IrO3 (space group No. 167); DFT-HSE06; computed bandgap energy 0.00 eV
CeCs2S2Cl2 (space group No. 139); r²SCAN+rVV10; computed bandgap energy 0.64 eV